Crystal & Symmetry & Functional & DMC cohesive energy density [eV/Å³] \\
\hline
Mg$_{2}$Zr$_{5}$O$_{12}$ & P$\bar{1}$, No. 2 & derived from r2SCAN and from diffusion Monte Carlo on cohesion (with LDA's fixed nodes) & 0.599 \\
MgZr$_{2}$O$_{5}$ & Cmcm, No. 63 & derived from r2SCAN and from diffusion Monte Carlo on cohesion (with LDA's fixed nodes) & 0.516 \\